Computed values

PtSb in contact with β-Ga2O3 (100) by r²SCAN -> interface energy 1.10 J/m²
NbB2 in contact with InAlAs2 (110) by r²SCAN -> interface energy 1.40 J/m²
LaB6 in contact with 3C-SiC (001) by r²SCAN -> interface energy 2.26 J/m²
ScSi in contact with AlGaAs2 (110) by r²SCAN -> interface energy 0.229 J/m²
LaPd5 in contact with AlP (001) by r²SCAN -> interface energy 0.02 J/m²
TaC in contact with AlN (000-1) by r²SCAN -> interface energy 1.60 J/m²